Measured properties

I (293 K) was studied experimentally, and its heat capacity equals 3.5 k_B per atom.